Calculated properties

Sn3SbTe2 (Pnma) by r²SCAN+rVV10 -> net magnetic moment 0.00 μB/formula unit
HgCd3Ge2Si2P8 (P-4) by r²SCAN -> net magnetic moment 0.00 μB/formula unit
rubidium fluoroborate (RbBF4) (Cmcm) by r²SCAN+rVV10 -> net magnetic moment 0.00 μB/formula unit
Sn3As4 (R-3m) by r²SCAN+rVV10 -> net magnetic moment 0.00 μB/formula unit